Simulation summary

Formula & Symmetry & System & Method & Remark & Result \\
\hline
C8H6Br2CdN4 & #63 & (001) surface plane, terminated by Br over CdC8N4H6 & r2SCAN+rVV10 & - & shift of the outer Br atoms toward the vacuum, relative to the slab midplane 0.12 Å \\
Nb3Ru5B2 & P4/mbm & - & r2SCAN+SOC & The undoped crystal's own electrons and holes change the coefficient by 10 μV/K or more up to 10²¹ per cm³ at 300 K, up to 10²¹ at 600 K and up to 10²¹ at 900 K, and the second set's often at heavier doping and lower temperature too. Those values hang on the overlap, and on giving electrons and holes the same relaxation time. r2SCAN can close a real gap & intrinsic conductivity normalised by the relaxation time τ at 300 K 150 ×10¹⁸ per Ω m s; intrinsic conductivity normalised by the relaxation time τ at 600 K 150 ×10¹⁸ per Ω m s; intrinsic conductivity normalised by the relaxation time τ at 900 K 150 ×10¹⁸ per Ω m s \\
NiFe5B16N16S6 & #5 & double counting: fixed, bands: r2scan, kelvin: 600 & r2SCAN+DMFT at 600 K with a fixed double counting & - & spectral weight on magnetic ions normalised to the total at the poorer edge of the DMFT energy gap, assigned 0 if there is no gap or a broad band sets it 0.00 % \\
Bi5O2S5 & #12 & - & r²SCAN & - & intermediate principal plasma energy normalized to the largest 0.84; total solar absorptance of a smooth, flat surface 63 %; light transmittance τ_v of a layer of thickness 200 nm under daylight illumination 0.00 %; plasmonic quality factor −ε_1/ε_2 at 555 nm 0.00; reflectance at 555 nm 40 %; polarization contrast in reflectance at 555 nm 13 points \\